DFT results

r2SCAN run on A15 Nb3Ga in Pm-3n finished: cell volume V = 137.4 Å³, number of formula units Z = 2
vdW-DF2 run on Ta2WMoP4 in P-6m2 finished: cell volume (8 atoms) = 130.8 Å³